First-principles data

According to rev-vdW-DF2, PdSO (#160) has a unit cell volume (hexagonal axes, 9 atoms) of 146.8 Å³.
According to DFT-PBEsol, Ba2RuTaO6 (#123) has a unit cell volume (Z = 1) of 131.0 Å³.
At the MACE-MPA-0 (machine-learned potential) level, CaLi2 (I4/mmm) shows a unit cell volume of 166.1 Å³, a number of atoms in the cell of 6 and a volume per atom of 27.68 Å³.
According to DFT-r2SCAN, SrNiSeO6 (#149) has a unit cell volume of 110.3 Å³, a number of atoms in the cell of 9 and a volume per atom of 12.26 Å³.
According to PET-OMat-S (machine-learned potential), Mo3WN4 (#187) has a unit cell volume of 81.74 Å³ and a number of formula units Z of 1.
According to DFT (LDA), HfSiC2 (Pmm2) has a unit cell volume of 48.15 Å³, a number of formula units Z of 1 and a volume per atom of 12.04 Å³.
According to DFT-HSE06, W4MoN5 (#187) has a unit cell volume of 100.1 Å³ and a number of formula units Z of 1.
According to MACE-MPA-0 (a learned potential that was trained on PBE), at its own relaxed structure and not DFT's, MnP-type IrSi (Pnma) has a unit cell volume of 115.2 Å³ and a number of atoms in the cell of 8.
According to DFT-r2SCAN, Hf5Sn2B8 (#187) has a unit cell volume (Z = 3) of 565.6 Å³.
According to rev-vdW-DF2, Bi2InPSe3 (#160) has a unit cell volume (hexagonal axes) of 599.3 Å³ and a number of atoms in the cell of 21.
According to r2SCAN+D3(BJ), SnMoS4 (#160) has a unit cell volume (hexagonal axes) of 362.4 Å³ and a number of atoms in the cell of 18.
At the BEEF-vdW level, WAl3 (#25) shows a unit cell volume of 61.79 Å³ and a number of formula units Z of 1.
According to DFT-HSE06, ScIn(AsO4)2 (#12) has a unit cell volume (24 atoms) of 314.2 Å³.
At the DFT-r2SCAN level, IrCuBe2 (Fm-3m) shows a unit cell volume of 163.2 Å³ and a number of formula units Z of 4.
At the MS2 level, face-centered cubic Ir shows a unit cell volume of 55.68 Å³ and a number of atoms in the cell of 4.
At the DFT-HSE06 level, AuAlS2 (#13) shows a unit cell volume (8 atoms) of 150.6 Å³.